Calculated properties

rhombohedral KSn2P2 (space group R-3m, rhombohedral) / r2SCAN+rVV10 / absorption of a small sphere in water (400 to 700 nm): 7.3 μm²/μm³ / absorption of a small sphere in water (700 to 1350 nm): 4.4 μm²/μm³
rhombohedral Ir3S8 (space group R-3, rhombohedral) / r2SCAN / rms displacement along one axis at 0 K (Ir): 0.026 Å / rms displacement along one axis at 0 K (S): 0.044 Å
half-Heusler HfCoSb / HSE06 / electronic permittivity: 15.0 / refractive index: 3.88 / birefringence: 0.000 / reflectance below the gap: 0.348 / electronic polarisability: 10.8 Å³ per formula unit
orthorhombic Mg2GeSiN4 (space group Pmn21, orthorhombic) / r2SCAN / energy above hull: 55 meV/atom / cohesive energy: 4.89 eV/atom / density: 3.83 g/cm³
SrLiBi (space group P-6m2) / PET-OMat-S (machine-learned potential) / volume: 30.9 Å³ per atom
zinc(II) oxide (ZnO), pair made of an O vacancy defect and a substitutional Cl impurity at the O site / HSE06 / net spin moment (charge +3): 0 μB / net spin moment (charge +1): 0 μB
tetragonal Rb5Hg19 (space group I4/m, tetragonal) / r2SCAN / theoretical band gap: 0.00 eV
orthorhombic lithium gallium sulfide (LiGaS2) (space group Pna21, orthorhombic) / r2SCAN / energy above hull: 0.0 meV/atom / cohesive energy: 3.77 eV/atom / density: 2.91 g/cm³ [observed: density 2.94 g/cm³ (calculated X-ray density)]
1L BiOI in contact with PtTe / r2SCAN+rVV10 / unrelaxed work of separation: 0.252 J/m² / spacing: 3.64 Å / work function of the contact: 4.78 eV / change of vacuum level on adding the sheet: -0.0434 eV
monoclinic Sr5Ge2N6 (space group C2/c, monoclinic), (11-1) surface plane, Sr-terminated, with N beneath / r2SCAN / outer atoms move out from slab middle (Sr): 0.03 Å
CoZr6Cl15 (space group Im-3m) / r2SCAN / energy above hull: 0.0 meV/atom / cohesive energy: 4.65 eV/atom / density: 3.49 g/cm³
cubic Mg3CdS4 (space group P-43m, cubic) / r2SCAN shifted to the HSE06 gap / onset of direct absorption at 10 per μm: 4.67 eV / direct absorption at 589 nm: 0.00 per μm / efficiency of an ideal solar cell 0.5 μm thick by direct absorption: 0.3 %